Computed values

Rb5Au3O2 in Pbam was studied in r²SCAN+rVV10, where its valence-band separation Ev1 − Ev2 equals 0.00 eV.

Rb2Cd2BiAs in P4mm was studied in r²SCAN+rVV10, where its valence-band separation Ev1 − Ev2 equals 0.00 eV.

ZnIn2TiO6 in R3 was studied in r²SCAN, where its valence-band separation Ev1 − Ev2 equals 0.00 eV.

KMgVO4 in R-3 was studied in r²SCAN, where its valence-band separation Ev1 − Ev2 equals 0.00 eV.

C16H16BLiO20 in I-4 was studied in r²SCAN+rVV10, where its valence-band separation Ev1 − Ev2 equals 0.02 eV.

Within r²SCAN+rVV10, C7H7ClN2 in P-1 is found to have a valence-band separation Ev1 − Ev2 of 0.01 eV.

C10H12O4 in P-1 was studied in r²SCAN+rVV10, where its valence-band separation Ev1 − Ev2 equals 0.26 eV.

Within r²SCAN+rVV10, C18H20N6O10 in C2 is found to have a valence-band separation Ev1 − Ev2 of 0.00 eV.